Computed values

[G0W0 from r²SCAN] 2H-NbS2 (P63/mmc), start: r²SCAN: electron λ_inel (5 eV, G₀W₀) = 0.4 nm